Within r2SCAN+rVV10, Ti7OsS24 [Cm] is found to have a cell volume of 1197 Å³ and a number of formula units Z of 2. CsRb2Tl3Cl6 [C2/m] was studied in r2SCAN+rVV10, where its cell volume V equals 830.4 Å³, its number of formula units Z equals 2 and its volume per atom equals 34.60 Å³. Within GFN1-xTB (tight binding), ZrTiS4 [P-4m2] is found to have a volume of the unit cell of 111.6 Å³ and a number of atoms in the cell of 6. PrRhNiSnSb [P4/nmm] was studied in PET-OMat-S (machine-learned potential), where its unit cell volume (Z = 2) equals 206.0 Å³. PbSrTeO<sub>6</sub> [#149] was studied in DFT (r2SCAN), where its unit cell volume equals 137.3 Å³ and its number of formula units Z equals 1. the Ca-La-Pd-Ga compound CaLaPdGa [#216] was studied in DFT (r2SCAN), where its conventional cell volume (Z = 4) equals 391.3 Å³. the Ni-Pt compound NiPt [#221] was studied in DFT-PBE, where its unit-cell volume equals 26.60 Å³, its number of formula units Z equals 1 and its volume per atom equals 13.30 Å³. sodium tantalum tungsten hydride (Na<sub>2</sub>Ta<sub>4</sub>W<sub>5</sub>H<sub>10</sub>) [#139] was studied in DFT (r2SCAN), where its cell volume V (Z = 2) equals 469.1 Å³. Within DFT (r2SCAN), Nd<sub>3</sub>GdB<sub>4</sub>O<sub>12</sub> [#6] is found to have a cell volume (Z = 1) of 231.6 Å³. Within HSE06+D3, mercury beryllium selenide (Hg<sub>3</sub>BeSe<sub>4</sub>) [#121] is found to have a cell volume (16 atoms) of 392.2 Å³. Within r2SCAN+rVV10, α-Bi<sub>2</sub>Pd is found to have a unit-cell volume (12 atoms) of 302.3 Å³. Within DFT (r2SCAN), copper tin germanide (Cu<sub>6</sub>SnGe) [#187] is found to have a cell volume of 106.0 Å³ and a number of formula units Z of 1. Within DFT-PBEsol, Ba2Ag2ZrSe4S [Cm] is found to have a volume of the unit cell (Z = 2) of 505.6 Å³ and a volume per atom of 25.28 Å³. Within DFT-PBEsol, ordered Sc<sub>0.8</sub>Ga<sub>0.2</sub>N [#166] is found to have a unit-cell volume (hexagonal axes) of 323.6 Å³ and a number of atoms in the cell of 30. yttrium manganese boride (Y<sub>2</sub>MnB<sub>10</sub>) [#55] was studied in DFT (r2SCAN), where its unit cell volume (26 atoms) equals 260.0 Å³ and its volume per atom equals 10.00 Å³. Within DFT (r2SCAN), Ba2SrTi3O9 [Pmm2] is found to have a unit cell volume of 189.3 Å³ and a number of atoms in the cell of 15.